Calculated properties

1. Pd(NO3)2 (P21/c, no. 14), holes in the valence band: r²SCAN + SOC highest power factor over relaxation time (300 K) 14 ×10¹⁰ W/(m K² s), highest power factor over relaxation time (600 K) 21 ×10¹⁰ W/(m K² s), highest power factor over relaxation time (900 K) 22 ×10¹⁰ W/(m K² s)
2. Bi2MgF12 (P-1, no. 2): r²SCAN+rVV10 vibrational free energy (50 K) 52 meV/atom, vibrational free energy (100 K) 49 meV/atom, vibrational free energy (200 K) 35 meV/atom, vibrational free energy (298 K) 13 meV/atom, vibrational free energy (600 K) -95 meV/atom, vibrational free energy (1000 K) -295 meV/atom
3. Ba2Cu3O4Br2 (I4/mmm, no. 139): DFT-HSE06 sizes of the largest moments within atomic spheres (Cu) 0.72 μB
4. BaSrCa2Te4 (P2/m): r²SCAN+rVV10 electron mass (at 13° from [10−1]) 0.38 m_e, electron mass (at 13° from [101]) 0.40 m_e, electron mass (along b) 0.41 m_e
5. Li5NiF8 (Cmmm): r²SCAN+U mean Bader charge (Li) 0.92 e, mean Bader charge (Ni) 1.70 e, mean Bader charge (F) -0.79 e
6. Ti2W3Si4 (P21/c, no. 14): DFT-r2SCAN mean Bader basin volume (Ti) 10.6 Å³, mean Bader basin volume (W) 16.3 Å³, mean Bader basin volume (Si) 15.5 Å³
7. MgGa2S4 (R-3m, no. 166): HSE06+D3 calculated least direct gap 2.41 eV, calculated band gap with spin-orbit coupling 2.37 eV, density 3.47 g/cm³, energy above competing phases 8 meV/atom
8. HfZr3O8 (P1, no. 1), O vacancy defect, site at 0.34 0.36 0.4, multiplicity 1, Wyckoff letter a: DFT-HSE06 (remark: further charges may be stable) zero phonon line (hole capture at charge +1) 3.65 eV, relaxation energy (hole capture at charge +1) 1.11 eV, mean phonon energy (hole capture at charge +1) 54 meV, lower bound on the Huang Rhys factor (hole capture at charge +1) 20.4, classical barrier to nonradiative capture (hole capture at charge +1) 1.45 eV, emission peak if radiative (hole capture at charge +1) 2.54 eV
9. Ca5Ge2P (Pbam): DFT-r2SCAN colour CIELAB (L*) 71, colour CIELAB (a*) -2, colour CIELAB (b*) -1, colour CIELAB (C*) 2
10. CrBON (Pmc21, no. 26): DFT-r2SCAN energy of formation -1.16 eV/atom
11. SrIrIn5 (P4/mmm, no. 123), (100) surface, outermost layer a half layer of In, subsurface SrIrIn2: DFT-r2SCAN work function 3.77 eV
12. Fe4CoNi (C2/m, no. 12): DFT-r2SCAN magnetisation 2.37 T, spin polarisation at Fermi level -64 %
13. beta-Si3N4 (P63/m, no. 176), Pd substitutional on Si: DD-RSH-CAM transition level above valence band (-2/-3) 4.92 eV, transition level below conduction band (-2/-3) 1.99 eV, transition level above valence band (-3/-4) 5.49 eV, transition level below conduction band (-3/-4) 1.43 eV
14. Ba3PtAl10O20 (C2/m): r²SCAN shifted to the HSE06 gap refractive index at long wavelengths 1.75, electronic permittivity 3.05, refractive index at 589 nm 1.77, birefringence at long wavelengths 0.038, birefringence at 589 nm 0.042, Abbe number 51
15. KLuO2 (R-3m, no. 166): DFT-HSE06 calculated least direct gap 5.56 eV
16. In2W3O12 (Pbcn, no. 60): DFT-r2SCAN strongest infrared line 876 cm-1, strongest infrared line's intensity 3067 km/mol, total infrared intensity 11615 km/mol, highest polar longitudinal frequency 1027 cm-1